{"compound": "RbMo2Br7", "space_group": "C2, No. 5", "method": "r2SCAN+rVV10", "density [g/cm³]": 4.84, "energy above competing phases [meV/atom]": 22, "cohesive energy [eV/atom]": 3.34}
{"compound": "Zr3Co3Sb4", "space_group": "I-43d, No. 220", "system": "element: Sb", "method": "a learned potential, harmonic, on a structure that the potential relaxed and DFT didn't", "lowest optical phonon at Γ (negative if imaginary) by a learned potential [cm⁻¹]": -41, "highest phonon at Γ without the LO shift by a learned potential [cm⁻¹]": 281, "lowest phonon among the waves that double the cell (negative if imaginary) by a learned potential [cm⁻¹]": -12, "most imaginary phonon (negative, or 0 if there is none) by a learned potential [cm⁻¹]": -41, "top of the phonon spectrum by a learned potential [cm⁻¹]": 282}
{"compound": "RbMg(CO3)F", "space_group": "P-62m, No. 189", "method": "DD-r2SCANH with spin-orbit coupling", "computed band gap [eV]": 9.57}
{"compound": "Heusler ScPt2Al", "system": "(331) surface", "method": "DFT (r2SCAN)", "surface energy [J/m²]": 1.40}
{"compound": "LiTaO3", "space_group": "R-3c", "method": "hybrid DFT (HSE06)", "remark": "without LO-TO splitting", "highest zone-center phonon [cm⁻¹]": 931}
{"compound": "TiTaN2", "space_group": "P-6m2, No. 187", "method": "DFT (r2SCAN)", "remark": "without LO-TO splitting", "highest zone-center phonon [cm⁻¹]": 689}
{"compound": "AgCuHgI4", "space_group": "I-4, No. 82", "method": "DFT (r2SCAN)", "density [g/cm³]": 5.75, "energy above competing phases [meV/atom]": 2, "cohesive energy [eV/atom]": 2.05}
{"compound": "B3SbAs2", "space_group": "Imm2, No. 44", "method": "PET-OMAD-S (machine-learned potential)", "shear modulus (Hill average) [GPa]": 90.13, "Young's modulus (Hill average) [GPa]": 216.2, "highest zone-centre vibration of the computed cell [cm⁻¹]": 676.4, "energy of mixing from BAs and BSb in the F-43m structure [meV/atom]": 33.07, "Poisson's ratio (Hill average)": 0.200, "longitudinal speed of sound in a polycrystal [km/s]": 6.525}